[DFT (r2SCAN)] UMoB₄ (Pbam): U 6d PDOS per atom integrated over occupied states = 2.7, DOS-weighted average of E − E_F over occupied U 6d states = -4.11 eV, U 5f PDOS per atom integrated over occupied states = 2.8, DOS-weighted average of E − E_F over occupied U 5f states = -1.09 eV, Mo 4d PDOS per atom integrated over occupied states = 4.9, DOS-weighted average of E − E_F over occupied Mo 4d states = -3.13 eV